Simulation summary

compound; space group; system; method; remark; result
Sr2Cu4SnGe3; P-4m2, #115; -; r²SCAN; -; resistivity–mean free path product along the worst axis 18.6 ×10⁻¹⁶ Ω m²
a-HfO2 with a crystalline NbTiN2 overlayer; -; -; r²SCAN with HSE06 band edges; "a learned potential made the glass; doubtful"; Schottky barrier to the valence band 4.357 eV
Cr2RhPt; Cmmm, #65; lattice fixed to that of V2RhPt; MACE-MPA-0 (machine-learned potential); -; "G_Hill 120.4 GPa; isotropic Young's modulus in the Voigt–Reuss–Hill (VRH) scheme 287.7 GPa; ν_VRH 0.195; longitudinal acoustic velocity (polycrystalline average) 5.156 km/s; transverse elastic wave velocity in the polycrystal 3.175 km/s; Debye temperature Θ_D from the average sound velocity 433.1 K"
BaPd2SnSb; P2_1/m, #11; -; r²SCAN; -; "unscreened Drude ħω_p 4.53 eV; lowest bare plasma energy over all polarisations 3.33 eV; position of the lowest plasmon resonance 11.79 eV; plasmonic quality factor −ε_1/ε_2 at 633 nm 0.84; solar absorptance of an opaque sample 40 %; visible light transmission (VLT) through a 10 nm film 54 %"
Na2AuAs; Cmcm, #63; -; r²SCAN+rVV10; -; bulk modulus K 36 GPa
Cs2Sc2TiSe6; C2/m, #12; -; r²SCAN+rVV10; -; "Sc quadrupolar coupling magnitude 0.977 MHz; highest Sc NQR frequency 0.204 MHz; V_zz at the Ti nucleus -0.64 ×10²¹ V/m²; asymmetry parameter η of the Ti EFG tensor 0.17; Ti quadrupolar coupling magnitude 3.84 MHz; highest Ti NQR frequency 0.821 MHz"
Ga2SiS; I-42d, #122; n-type carriers; HSE06 + SOC; -; "Seebeck coefficient (1e+18 cm⁻³ doping, 300 K) -539 μV K⁻¹; Seebeck coefficient (1e+19 cm⁻³ doping, 300 K) -344 μV K⁻¹; Seebeck coefficient (1e+20 cm⁻³ doping, 300 K) -165 μV K⁻¹; Seebeck coefficient (1e+21 cm⁻³ doping, 300 K) -52 μV K⁻¹"
ZnTiTa; P4/nmm, #129; -; PBEsol; -; "lowest optical phonon frequency at Γ (imaginary shown as negative) 100.9 cm⁻¹; phonon-limited basal-plane resistivity at room temperature 22.53 μΩ-cm; ρ_ph(300 K) along c 52.39 μΩ-cm; dimensionless electron–phonon coupling λ_el-ph 0.467; electronic mean free path at room temperature 4.270 nm"
Ba3AlAs3; Cmce, #64; -; r²SCAN+rVV10; -; "electron density-of-states effective mass 0.74 m0; effective conduction band density of states (300 K) 1.6e+19 cm^-3; energy offset of the second conduction band from the first 0.32 eV; effective mass of a hole (m*_h) 1.0 m0; density-of-states mass m_d* for holes 1.8 m0; N_v at room temperature 6.3e+19 cm^-3"
CsCdNpI6; C2, #5; -; r²SCAN+U; -; "abs(m_spin) on Np (SOC) 3.74 μ_B; total spin magnetization with SOC 3.89 μB per formula unit"
Ra2GeTe2Se2; P2_1/m, #11; -; r²SCAN+rVV10; -; "shortest Ge–Se distance 2.36 Å; shortest Ge–Te distance 2.58 Å; shortest Ra–Se distance 3.39 Å"
Ta5Nb2C7; R-3m, #166; B replacing C (B_C) (site 2 of 4), dopant: B, 4.76%; r²SCAN+SOC; -; density of states within about 0.4 eV of the Fermi energy 0.313 states/eV per atom